Calculated properties

Crystal  Symmetry  Case  Functional  Remark  Result
Ta<sub>2</sub>V<sub>3</sub>Ni  No. 166  v<sub>V</sub><sup>0</sup> center, 24-atom supercell  HISS  -  density of states within about 0.4 eV of the Fermi level 0.712 states/eV per atom
CuRuTa2  P4/mmm  -  PBEsol  -  density of states within about 0.4 eV of the Fermi level 0.862 states/eV per atom
Y<sub>4</sub>RuNi<sub>3</sub>  No. 139  I4/mmm atomic arrangement with 50% mixed pairs  OFR2  -  density of states within about 0.4 eV of the Fermi level 0.622 states/eV per atom
CaHfPd6  P4/mmm  Na substituting for Ca, 1 in 4  PBEsol  -  density of states within about 0.4 eV of the Fermi level 0.679 states/eV per atom
Sb<sub>4</sub>S<sub>3</sub>  No. 166  (0001)-plane biaxial strain: -1.5%, cell clamped out of plane  r2SCAN+D3(BJ)  -  density of states within about 0.4 eV of the Fermi level 0.104 states/eV per atom; energy relative to the unstrained cell 5.052 meV/atom; mean in-plane stress, positive in tension -2.085 GPa
Zr<sub>3</sub>TiWSi<sub>3</sub>  No. 188  Si<sub>i</sub><sup>0</sup> center, 32-atom supercell  HSE06  -  density of states within about 0.4 eV of the Fermi level 0.366 states/eV per atom
WBC  P2/c  2 + 2 superlattice  r2SCAN+SOC  -  density of states within about 0.4 eV of the Fermi level 0.320 states/eV per atom
L12 VNi<sub>3</sub>  No. 221  -  BEEF-vdW  -  density of states within about 0.4 eV of the Fermi level 1.154 states/eV per atom; spin polarisation near the Fermi level 59.87 %; largest spin moment on one atom 0.944 μB
Ti<sub>5</sub>C<sub>3</sub>Si<sub>2</sub>  No. 12  -  LDA  -  density of states within about 0.4 eV of the Fermi level 0.343 states/eV per atom
Co<sub>6</sub>CuPd  No. 25  -  r²SCAN  -  density of states within about 0.4 eV of the Fermi level 0.786 states/eV per atom; spin polarisation near the Fermi level -67.07 %; largest spin moment on one atom 1.910 μB; energy of mixing from Co3Cu and Co3Pd in the P-6m2 structure -12.59 meV/atom
La<sub>4</sub>AgPdSn<sub>8</sub>  No. 8  -  PBEsol  -  density of states within about 0.4 eV of the Fermi level 0.408 states/eV per atom
Al<sub>6</sub>MoWCo<sub>4</sub>  No. 139  constrained to the Ti<sub>6</sub>MoWCo<sub>4</sub> lattice  revTPSS  -  density of states within about 0.4 eV of the Fermi level 0.660 states/eV per atom; spin polarisation near the Fermi level 9.91 %; largest spin moment on one atom 0.520 μB
V<sub>2</sub>Ni<sub>5</sub>Pd<sub>5</sub>  No. 47  constrained to the Nb<sub>2</sub>Ni<sub>5</sub>Pd<sub>5</sub> lattice  LDA  -  density of states within about 0.4 eV of the Fermi level 1.239 states/eV per atom; spin polarisation near the Fermi level 3.61 %; largest spin moment on one atom 0.204 μB
Hf4TiV2N7  R3m  Zr substituting for Hf (site 4 of 4), 25% Zr  r²SCAN  not the ground state; doubtful  density of states within about 0.4 eV of the Fermi level 0.488 states/eV per atom
NbFeSe<sub>2</sub>  No. 14  -  rVV10  -  density of states within about 0.4 eV of the Fermi level 0.570 states/eV per atom; spin polarisation near the Fermi level -18.41 %; largest spin moment on one atom 2.011 μB
SrYZn2Ga2  C2/m  La substituting for Sr, 1 in 4  HSE06  -  density of states within about 0.4 eV of the Fermi level 0.338 states/eV per atom
Hf<sub>2</sub>WTiO<sub>8</sub>  No. 5  S<sub>O</sub> center (next to 2 Hf and 1 W), 1/24 substitution  r²SCAN  doubtful: the cells may differ in a second way, such as a distortion that only some of them made, so their differences needn't come from the stated change  density of states within about 0.4 eV of the Fermi level 0.243 states/eV per atom; spin polarisation near the Fermi level 75.65 %; largest spin moment on one atom 1.092 μB
TmZn<sub>2</sub>  No. 74  -  LDA  -  density of states within about 0.4 eV of the Fermi level 3.499 states/eV per atom; spin polarisation near the Fermi level -80.88 %; largest spin moment on one atom 1.270 μB
Ta<sub>2</sub>Te<sub>3</sub>  -  sheet  MS-PBEl  doubtful  density of states within about 0.4 eV of the Fermi level 0.389 states/eV per atom
NbCo2Sn  Pmma  neutral Nb vacancy (14-fold site), 32-atom cell  HSE06  -  density of states within about 0.4 eV of the Fermi level 0.151 states/eV per atom; spin polarisation near the Fermi level 77.68 %; net spin moment of the cell 19 μB; largest spin moment on one atom 1.512 μB
Mo<sub>2</sub>GaC MAX phase  No. 194  -  HISS  -  density of states within about 0.4 eV of the Fermi level 0.413 states/eV per atom
LaRhGa<sub>3</sub>  No. 107  Rh<sub>Ga</sub><sup>0</sup> center (5-fold site), 25-atom supercell  r²SCAN  -  density of states within about 0.4 eV of the Fermi level 0.546 states/eV per atom
MnGeSe<sub>4</sub>  No. 12  antiferromagnetic order between adjacent (001) planes  r2SCAN+rVV10  -  density of states within about 0.4 eV of the Fermi level 0.238 states/eV per atom; largest spin moment on one atom 3.282 μB; energy relative to the ferromagnetic start 23.77 meV per Mn atom
YPd<sub>7</sub>  No. 225  Ca<sub>Y</sub> center, 1/4 substitution  HSE06  -  density of states within about 0.4 eV of the Fermi level 0.765 states/eV per atom
AuBe5-type UPt<sub>5</sub>  -  Au<sub>Pt</sub> center (6-fold site), 5% Au substitution  BEEF-vdW  -  density of states within about 0.4 eV of the Fermi level 1.331 states/eV per atom; spin polarisation near the Fermi level 64.08 %; net spin moment of the cell 3.642 μB; largest spin moment on one atom 1.327 μB
HfVMo14  Cmmm  neutral Mo vacancy (site 2 of 6), 32-atom cell  PBEsol  -  density of states within about 0.4 eV of the Fermi level 0.678 states/eV per atom
Hf6C3N2O  P-1  neutral Hf vacancy (next to 3 C and 3 N), 36-atom cell  PBEsol  -  density of states within about 0.4 eV of the Fermi level 0.208 states/eV per atom
SrMgAl2Si2  P-3m1  -  r²SCAN  -  density of states within about 0.4 eV of the Fermi level 0.277 states/eV per atom; energy of mixing from SrMgSi4 and SrMgAl4 in the P6/mmm structure -116.5 meV/atom
SrCa<sub>2</sub>Cu<sub>9</sub>  No. 166  -  r²SCAN  -  density of states within about 0.4 eV of the Fermi level 0.421 states/eV per atom
dicalcium cuprate  No. 71  -  PBEsol  -  density of states within about 0.4 eV of the Fermi level 0.135 states/eV per atom
Zr3RhNiAuZn3  P3  neutral Au-on-Zn antisite, 27-atom cell  WC  -  density of states within about 0.4 eV of the Fermi level 0.663 states/eV per atom
MgY2Ni9  C2/m  -  AM05  -  density of states within about 0.4 eV of the Fermi level 1.053 states/eV per atom